Dy6Ga7Ni16 (No. 225) by r²SCAN (remark: 4f moments left out) => net moment 1.93 μB per formula unit
BiCu4Na2O8 (No. 72) by r²SCANh => net moment 1.00 μB per formula unit